First-principles data

tetragonal Ca₅Ge₃ (I4/mcm) was studied in ab initio molecular dynamics (r²SCAN, at a learned potential's melting point), where its latent heat of melting from ab initio MD equals 164.0 kJ/mol, its volume change on melting equals 9.9 %, its mean atomic volume of the crystal at the computed melting point from first-principles molecular dynamics equals 29.67 Å3/atom, its melt density from ab initio molecular dynamics at the calculated melting temperature equals 2.66 g/cm³, its AIMD mean atomic diffusivity in the liquid at the calculated T_m equals 2.4 10⁻⁵ cm²/s and its electronic DOS at E_F of the melt from ab initio molecular dynamics at the calculated melting temperature equals 0.44 per eV and atom. Within ab initio molecular dynamics (r²SCAN, at a learned potential's melting point), tetragonal LaRuGe₃ (I4mm) is found to have a latent heat of melting from ab initio MD of 152.0 kJ/mol, a volume change on melting of 8.6 %, a mean atomic volume of the crystal at the computed melting point from first-principles molecular dynamics of 20.98 Å3/atom, a melt density from ab initio molecular dynamics at the calculated melting temperature of 6.67 g/cm³, an AIMD mean atomic diffusivity in the liquid at the calculated T_m of 1.3 10⁻⁵ cm²/s and an electronic DOS at E_F of the melt from ab initio molecular dynamics at the calculated melting temperature of 0.58 per eV and atom.